| compound | space group | functional | remark | net moment per formula unit [μB] |
|---|---|---|---|---|
| K$_{2}$AgNiBr$_{6}$ | R-3 | mBEEF | another spin order may be lower | 1.0 |
| La$_{3}$CuGe$_{3}$ | Imm2 | DFT-r2SCAN | - | 0.00 |
| Ba4FeCoO6 | C2/m | DFT (LDA) | another spin order may be lower | 4.59 |
| SrMg$_{4}$In$_{8}$ | I4/mmm | DFT-r2SCAN | - | 0.00 |
| BaSrHfNbO$_{6}$ | F-43m | DFT-r2SCAN | the magnetic order is undecided | 0.36 |
| LiCo$_{2}$O$_{4}$ | C2/c | r2SCAN+U | - | 0.00 |
| Rb3FeO3 | C2/m | r2SCAN+U | - | 0.00 |
| Ba$_{2}$CuO$_{3}$ | Immm | DFT-r2SCAN | - | 0.00 |
| LiCoBr$_{2}$F | Ibam | r2SCAN+U | - | 0.00 |
| TaNb4Te4 | P-1 | DFT-r2SCAN | - | 0.00 |
| LiBaSF | P4/nmm | DFT-HSE06 | - | 0.00 |
| WO2I2 | C2/c | r2SCAN+rVV10 | - | 0.00 |
| TaFeCoSi | F-43m | PBEsol+SOC | - | 1.99 |
| KCuP | P-6m2 | DFT-r2SCAN | - | 0.00 |
| HgGeS | P2$_{1}$/m | r2SCAN+rVV10 | - | 0.00 |
| Y3FeC2 | Pmmm | DFT-r2SCAN | - | 0.00 |
| Ba2DySbO6 | Fm-3m | DFT-PBEsol | other calculations of this phase find no net moment | 5.0 |
| MgV$_{2}$P$_{2}$O$_{10}$ | C2/m | PBEsol+SOC | other calculations of this phase find no net moment | 2.00 |
| FeNiSb | P-62m | r2SCAN+rVV10 | not the ground state | 2.76 |
| KMg$_{2}$Cd$_{2}$As$_{3}$ | P-4m2 | DFT-r2SCAN | - | 0.00 |
| CsLuS$_{2}$ | R-3m | DFT-r2SCAN | - | 0.00 |
| FeBi | Cmcm | DFT-PBEsol | not the ground state | 0.00 |
| NaBa$_{4}$O$_{4}$ | I4/m | DFT-r2SCAN | the magnetic order is undecided | 1.00 |
| Cd$_{3}$GaSb$_{3}$ | P2$_{1}$/c | r2SCAN+rVV10 | - | 0.00 |